formula & symmetry & functional & result \\
\hline
Zr$_{3}$Ti$_{2}$In$_{3}$ & P6$_{3}$/mcm & DFT-r2SCAN & nearest neighbours (Ti–Ti) 2.83 Å; nearest neighbours (Ti–In) 2.91 Å; nearest neighbours (Zr–In) 2.93 Å \\
C$_{10}$H$_{16}$ClNO & P2$_{1}$ & r²SCAN+rVV10 & nearest neighbours (H–O) 0.98 Å; nearest neighbours (H–N) 1.04 Å; nearest neighbours (C–H) 1.08 Å; nearest neighbours (C–C) 1.39 Å; nearest neighbours (H–Cl) 2.13 Å \\
NaTlMnCl$_{5}$ & C2/c & r²SCAN+U+rVV10 & nearest neighbours (Mn–Cl) 2.23 Å; nearest neighbours (Na–Cl) 2.63 Å; nearest neighbours (Tl–Cl) 2.93 Å \\
Ho$_{3}$NbO$_{7}$ & P$\bar{1}$ & DFT-r2SCAN & nearest neighbours (Nb–O) 1.96 Å; nearest neighbours (Ho–O) 2.17 Å \\